r²SCAN gives LiGaS2 in Pna21 a heat of formation of -1.19 eV atom⁻¹.

r²SCAN gives Bi₃O₄Cl in P4/mmm, no. 123 an elastic stiffness constant C33 of 85.87 GPa, an elastic stiffness constant C44 of 17.60 GPa, an isotropic Poisson ratio (VRH) of 0.302, a vL (polycrystal) of 3.667 km s⁻¹, a transverse wave speed cT in a polycrystalline solid of 1.952 km s⁻¹ and a Debye temperature from elastic wave velocities of 250.0 K.

r²SCAN+U gives K₂MnCl₆ in Fm3̄m, no. 225 a T_MFA of 7.5 K, a TCW of -22 K, a magnon band width of 2.6 meV and a speed of the fastest magnons of 1.9 km s⁻¹. Experimentally, K2MnCl6 (Fm-3m) has a Curie-Weiss temperature of -30 K (K2PtCl6 type, powder, fit 63 to 295 K, magnetic susceptibility).

HSE06 predicts that ZrNbVN3 in P6322 has a heat of formation of -1.19 eV atom⁻¹.

r²SCAN gives the (010) surface of CdAlSbTe in Pca2₁, no. 29 a surface IP of 5.09 eV.

r²SCAN+rVV10 with HSE06 band edges gives a selenium vacancy in ordered Mg₀.₇₅Hg₀.₂₅Se in P4̄3m, no. 215 (remark: further charges may be stable) a (2+/0) defect level above the top of the valence band of 1.13 eV and a (2+/0) defect level below the bottom of the conduction band of 1.20 eV.

LDA predicts that Sr₂CaAl₇ in P4̄m2, no. 115 (remark: doubtful: it includes the strain energy of another functional's geometry) has a heat of formation of -0.20 eV atom⁻¹.

PBEsol predicts that the (001) surface of NbZnAlGe in I4̄m2, no. 119 has a γ_surf of 1.46 J/m^2.

r²SCAN predicts that HfTiCrMn₃ in P6₃mc, no. 186 has a heat of formation of -0.11 eV atom⁻¹.

r²SCAN+rVV10 predicts that a trigonal germanium dioxide (101̄1)/cubic indium oxide (100) stack has a closest atomic contact across the interface of 1.70 angstrom.

SevenNet-l3i5 (machine-learned potential) gives ScTa₃ in Fm3̄m, no. 225 a polycrystalline shear modulus in the Voigt-Reuss-Hill approximation of 11.80 GPa, a Hill Young's modulus EH of 34.45 GPa, an elastic stiffness constant C11 of 148.7 GPa, an elastic stiffness constant C12 of 137.1 GPa, an elastic stiffness constant C44 of 18.88 GPa and an isotropic Poisson ratio (VRH) of 0.459.

r²SCAN predicts that LaMg₆Sn₂ in P4/mmm, no. 123 has a heat of formation of -0.29 eV atom⁻¹.

r²SCAN shifted to the HSE06 gap gives HfSnMoO₆ in P4₂nm, no. 102 a long-wavelength refractive index of 2.23, an ε∞ of 4.96, an optical anisotropy Δn in the long-wavelength limit of 0.162, a refractive-index anisotropy at 589 nm of 0.746 and a direct optical absorption onset E_onset at 1 μm⁻¹ of 1.90 eV.

HSE06 gives a defect pair of substitutional beryllium on the gallium site and substitutional beryllium on the gallium site in zinc-blende GaSb in F4̄3m, no. 216 a pair binding energy (positive if bound) for EF at the VBM of -0.26 eV, a pair binding energy (positive if bound) for EF at midgap of -0.26 eV, a pair binding energy (positive if bound) for EF at the CBM of -0.26 eV and a pair binding energy (positive if bound) for neutral pair from neutral constituents of -0.26 eV.

Boltzmann equation in r²SCAN gives YCrB4 in Pbam a fractional contribution of intermode tunnelling to κph at room temperature from the phonon Boltzmann equation in r2SCAN of 0.75 % and a mean fractional phonon linewidth ⟨Γ/ω⟩ at room temperature from r²SCAN of 0.3 %.

PBEsol predicts that Cs₂K₂H₃Br in Pmmm, no. 47 has an electron effective mass m* of 0.80 m_0.

r²SCAN gives InTa₅S₈ in C2/m, no. 12 a 5s orbital population per In atom (occupied states) of 1.7, an occupied In 5s band center relative to the Fermi level of -4.12 eV, a 5p orbital population per In atom (occupied states) of 1.0, a 5d orbital population per Ta atom (occupied states) of 4.0, an occupied Ta 5d band center relative to the Fermi level of -3.81 eV and a 3p orbital population per S atom (occupied states) of 4.5.

r²SCAN+U gives BaMn(AsO₄)₂ in C2/m, no. 12 a vibrational free energy at 50 K of 74 meV/atom, a vibrational free energy at 100 K of 72 meV/atom, a vibrational free energy at 200 K of 63 meV/atom, a vibrational free energy at 298 K of 46 meV/atom, a vibrational free energy at 600 K of -40 meV/atom and a vibrational free energy at 1000 K of -207 meV/atom.

PET-MAD-S 1.6 (machine-learned potential) gives Si4C3Ge in Pmm2 a lowest zone-centre optic mode frequency (negative when imaginary) of 164.1 cm⁻¹.

r²SCAN gives Ca4Au3Ga in Pmm2 a shear elastic modulus of 18.0 GPa, a Young's modulus E of 47.9 GPa, a Poisson ratio (ν) of 0.33, a density of 6.72 g/cm³, a bulk modulus under hydrostatic loading of 46.2 GPa and an elastic anisotropy (universal index) of 1.2.

r²SCAN and HSE06 predicts that Sr4BiO7 in P21 has a C44 of 39.5 GPa, a C55 of 53.3 GPa, a C66 of 38.9 GPa, a C15 of -21.3 GPa, a C25 of -0.2 GPa and a C35 of -1.1 GPa.

r²SCAN+rVV10 gives a rhombohedral Ga₇Te₁₀(011̄2)/tetragonal barium titanate (110) stack an ideal work of separation of 0.898 J/m^2, a closest atomic contact across the interface of 1.83 angstrom and a dipole-induced potential shift at the interface of 0.706 eV.

r²SCAN+rVV10 predicts that BaUTe₄ in C2/m, no. 12 has a 5d-projected local density of states at the Fermi level per eV per barium atom of 0.040, a 6d-projected local density of states at the Fermi level per eV per uranium atom of 0.065, a 5f-projected local density of states at the Fermi level per eV per uranium atom of 1.88, a 5s-projected local density of states at the Fermi level per eV per tellurium atom of 0.008 and a 5p-projected local density of states at the Fermi level per eV per tellurium atom of 0.15.

r²SCAN predicts that Ni2In-type SrF₂ has a heat of formation of -4.10 eV atom⁻¹. In the lab, SrF2 (Fm-3m) shows a formation enthalpy of -289 kcal/mol (298 K).

MS0 gives ZrWCrC in P-6m2 (remark: doubtful: it includes the strain energy of another functional's geometry) a heat of formation of 0.23 eV atom⁻¹.

r²SCAN gives SrCo₂Ge₂ in I4/mmm, no. 139 a distance between the nearest cobalt and germanium atoms of 2.36 angstrom and a distance between the nearest strontium and germanium atoms of 3.26 angstrom.

r²SCAN+rVV10 gives CdCl2-type CdBr₂ (at T = 300 K) a lattice thermal conductivity of 1.9 W/m-K, an isotopically pure lattice thermal conductivity of 1.9 W/m-K, a κph with boundary scattering for 100 nm grains of 1.5 W/m-K, a lattice thermal diffusivity (D_lat) of 1.4 mm²/s, a volumetric heat capacity at constant volume of 1.41 MJ/(m³ K) and a specific-heat-weighted anharmonic phonon linewidth in percent of frequency of 4.3.

r²SCAN+rVV10 gives amorphous Ge45Ga16Se39 (remark: a learned potential made the glass; its conductivities tend to be high) an amorphous limit of thermal conductivity (Cahill–Pohl) at room temperature of 0.47 W/m-K, a Cahill minimum lattice thermal conductivity κ_min at high temperature of 0.49 W/m-K, a longitudinal elastic wave speed of 3.50 km s⁻¹ and a transverse sound velocity of 1.99 km s⁻¹.

r²SCAN predicts that TmRh₂Si₂ in I4/mmm, no. 139 has a Drude plasma energy ħΩ_p of 4.42 eV, a r.m.s. Fermi speed of 5.32 ×10⁵ m/s, a product of electrical resistivity ρ and carrier mean free path λ of 15.1 ×10⁻¹⁶ Ω m², a minimum plasma frequency of 3.85 eV, a maximum plasma frequency of 5.39 eV and a product of resistivity and electron mean free path along the most favourable axis of 10.8 ×10⁻¹⁶ Ω m².

r²SCAN gives GaSb₃(PO₄)₆ in R3, no. 146 a max. polar LO freq. of 1324 cm⁻¹.

PBEsol predicts that TiV₂O₇ in Pa3̄, no. 205 has a total magnetic moment per atom of 0.00 μB/atom.

r²SCAN+U predicts that Sr₃ScCrO₆ in R3̄c, no. 167 has a magnitude of e²qQ/h at the Sc site of 32.8 MHz, a position of the highest-frequency peak in the scandium NQR spectrum of 7.02 MHz, a principal component of the electric field gradient at the chromium site of -0.93 ×10²¹ V/m², a ηQ(Cr) of 0.00, a magnitude of e²qQ/h at the Cr site of 3.37 MHz and a position of the highest-frequency peak in the chromium NQR spectrum of 1.69 MHz.